| formula | symmetry | theory | number of electrons in occupied 3d states per Cu atom | band center ε_3d − E_VBM of occupied Cu states [eV] | number of electrons in occupied 2p states per O atom | band center ε_2p − E_VBM of occupied O states [eV] |
|---|---|---|---|---|---|---|
| Na2LiCuO2 | P42/mnm | r²SCAN | 9.5 | -1.48 | 5.3 | -2.55 |